PBEsol gives PbSiGe2 (space group R3m) a unit cell volume (hexagonal axes, Z = 3) of 312.5 Å³.
r2SCAN gives AlInO2 (space group I4mm) a unit cell volume of 120.0 Å³ and a number of formula units Z of 2.
PBE gives Sc2CrAsP (space group Pnma) a volume of the conventional unit cell of 353.0 Å³, a number of formula units Z of 4 and a volume per atom of 17.65 Å³.
SevenNet-l3i5 (machine-learned potential) gives Ta6AlSi (tantalum aluminum silicide) (space group No. 200) a volume of the unit cell (Z = 1) of 137.3 Å³.
r2SCAN predicts that LiBO2 (space group P21/c) has a volume of the conventional unit cell of 147.5 Å³ and a number of formula units Z of 4.
LDA gives LaYSi2 (lanthanum yttrium silicide) (space group No. 38) a cell volume (16 atoms) of 361.5 Å³.
r2SCAN gives BaAu4Bi4 (space group I4/m) a cell volume (18 atoms) of 516.6 Å³.
rev-vdW-DF2 predicts that SnGeS3 (space group No. 11) has a unit cell volume of 239.8 Å³ and a number of formula units Z of 2.
r2SCAN+D3(BJ) predicts that Sr4SeS3 (space group No. 221) has a unit cell volume of 224.0 Å³, a number of formula units Z of 1 and a volume per atom of 28.01 Å³.
HSE06 gives Mg2Zn3Se4Te (space group Imm2) a unit cell volume of 510.5 Å³ and a number of atoms in the cell of 20.
HSE06 gives Ca2Al2O5 (C2A) (space group No. 46) a unit-cell volume (36 atoms) of 406.1 Å³.
r2SCAN predicts that the Li-Al compound Li3Al (space group No. 221) has a cell volume of 69.32 Å³ and a number of atoms in the cell of 4.